Calculated properties

compound, symmetry, theory, result, measured
Co4LaGe4, "I4/m, tetragonal", r2SCAN meta-GGA, shear modulus 50.2 GPa; Young's modulus 131 GPa; Poisson ratio 0.31; density 7.87 g/cm³; hydrostatic bulk modulus 114 GPa; universal anisotropy index 1.7, -
Sc2Te3, P21/m, r²SCAN+rVV10, shear modulus 23.2 GPa; Young's modulus 57.9 GPa; Poisson ratio 0.25; density 5.24 g/cm³; hydrostatic bulk modulus 38.1 GPa; universal anisotropy index 0.35, Sc2Te3 (hexagonal): density 5.29 g/cm³ (298 K)
IrLa2CaO6, "P21/c, monoclinic", r2SCAN meta-GGA, shear modulus 52.6 GPa; Young's modulus 142 GPa; Poisson ratio 0.35; density 7.32 g/cm³; hydrostatic bulk modulus 154 GPa; universal anisotropy index 0.94, -
Ga6ZnMg5, "Immm, orthorhombic", r2SCAN meta-GGA, shear modulus 24.1 GPa; Young's modulus 63.3 GPa; Poisson ratio 0.32; density 4.66 g/cm³; hydrostatic bulk modulus 56.8 GPa; universal anisotropy index 0.42, -
IrRh2Mn, "P4/mmm, tetragonal", r2SCAN meta-GGA, shear modulus 130 GPa; Young's modulus 332 GPa; Poisson ratio 0.27; density 13.7 g/cm³; hydrostatic bulk modulus 246 GPa; universal anisotropy index 0.64, -
ZnHgGe2As4, "I-4, tetragonal", r²SCAN+rVV10, shear modulus 37 GPa; Young's modulus 93 GPa, -
Au3AgBa2Ge4, "P-4m2, tetragonal", r2SCAN meta-GGA, shear modulus 32.1 GPa; Young's modulus 83.9 GPa; Poisson ratio 0.31; density 9.21 g/cm³; hydrostatic bulk modulus 72.6 GPa; universal anisotropy index 0.27, -
SnBa4P, "P4/mmm, tetragonal", r2SCAN meta-GGA, shear modulus 11.3 GPa; Young's modulus 29.5 GPa; Poisson ratio 0.31; density 4.48 g/cm³; hydrostatic bulk modulus 25.5 GPa; universal anisotropy index 1.5, -
alpha-Bi2Pd, "C2/m, monoclinic", r2SCAN meta-GGA, shear modulus 20.1 GPa; Young's modulus 54.0 GPa; Poisson ratio 0.34; density 11.3 g/cm³; hydrostatic bulk modulus 56.9 GPa; universal anisotropy index 0.56, "density 11.65 g/cm³ (α, X-ray density)"
arsenopyrite-type RuSbS, -, r2SCAN meta-GGA, shear modulus 97 GPa; Young's modulus 237 GPa, -
Ga5Ti3, "Pmmm, orthorhombic", r2SCAN meta-GGA, shear modulus 76.2 GPa; Young's modulus 188 GPa; Poisson ratio 0.23; density 6.61 g/cm³; hydrostatic bulk modulus 118 GPa; universal anisotropy index 0.12, -
Ba2O, "P4/nmm, tetragonal", r²SCAN+rVV10, shear modulus 6.9 GPa; Young's modulus 18.6 GPa; Poisson ratio 0.34; density 3.94 g/cm³; hydrostatic bulk modulus 17.3 GPa; universal anisotropy index 4.2, -
LiHC2O2, P-1, r2SCAN meta-GGA, shear modulus 19.6 GPa; Young's modulus 50.4 GPa; Poisson ratio 0.29; density 1.82 g/cm³; hydrostatic bulk modulus 31.7 GPa; universal anisotropy index 4.4, -
AlGd3O, "Pm-3m, cubic", r2SCAN meta-GGA, shear modulus 50 GPa; Young's modulus 126 GPa, -
K3HS2O8, "C2/c, monoclinic", r2SCAN meta-GGA, shear modulus 15.0 GPa; Young's modulus 38.3 GPa; Poisson ratio 0.28; density 2.62 g/cm³; hydrostatic bulk modulus 28.9 GPa; universal anisotropy index 0.76, density 2.59 g/cm³ (monoclinic)
K2Zr3OF12, R-3m, r2SCAN meta-GGA, shear modulus 37.8 GPa; Young's modulus 94.6 GPa; Poisson ratio 0.25; density 4.03 g/cm³; hydrostatic bulk modulus 55.6 GPa; universal anisotropy index 1.1, -
WOF3, "P212121, orthorhombic", r²SCAN+U, shear modulus 26.7 GPa; Young's modulus 64.7 GPa; Poisson ratio 0.21; density 6.52 g/cm³; hydrostatic bulk modulus 33.8 GPa; universal anisotropy index 1.0, -
Ru3MgLa2Sr2O12, "P1, triclinic", r2SCAN meta-GGA, shear modulus 77.3 GPa; Young's modulus 201 GPa; Poisson ratio 0.30; density 6.59 g/cm³; hydrostatic bulk modulus 169 GPa; universal anisotropy index 0.18, -
Sr4OBr6, P63mc, r²SCAN+rVV10, shear modulus 15.5 GPa; Young's modulus 40.7 GPa; Poisson ratio 0.31; density 4.46 g/cm³; hydrostatic bulk modulus 35.7 GPa; universal anisotropy index 0.03, "density 4.47 g/cm³ (hexagonal, X-ray density)"
Bi3AuNi, "P21/m, monoclinic", r²SCAN+rVV10, shear modulus 18.2 GPa; Young's modulus 49.5 GPa; Poisson ratio 0.36; density 12 g/cm³; hydrostatic bulk modulus 58.0 GPa; universal anisotropy index 0.46, -
Cr2Ba2CsF11, "I4/mmm, tetragonal", r²SCAN+U, shear modulus 17.0 GPa; Young's modulus 45.1 GPa; Poisson ratio 0.32; density 4.34 g/cm³; hydrostatic bulk modulus 41.0 GPa; universal anisotropy index 0.56, -
PtIr3Ca2Si4, "P-4m2, tetragonal", r2SCAN meta-GGA, shear modulus 47.8 GPa; Young's modulus 130 GPa; Poisson ratio 0.37; density 9.52 g/cm³; hydrostatic bulk modulus 161 GPa; universal anisotropy index 0.87, -
Ti6CON, "P42nm, tetragonal", r2SCAN meta-GGA, shear modulus 106 GPa; Young's modulus 271 GPa; Poisson ratio 0.28; density 4.86 g/cm³; hydrostatic bulk modulus 202 GPa; universal anisotropy index 1.9, -
SrV4O9, P4/n, r²SCAN+U, shear modulus 40 GPa; Young's modulus 96 GPa, -